According to band alignment (HSE06, as a correction to r2SCAN+rVV10), the (110) facet of monoclinic AlWO<sub>4</sub> (C2/m) (against: TiO2) has a HSE06 electron barrier height Φ<sub>e</sub> from rutile-phase TiO<sub>2</sub> of 0.76 eV, a VBO relative to rutile TiO<sub>2</sub> (HSE06, positive for a VBM below that of the rutile) of -1.79 eV and a limiting carrier injection barrier from rutile TiO<sub>2</sub> (HSE06) of -1.79 eV.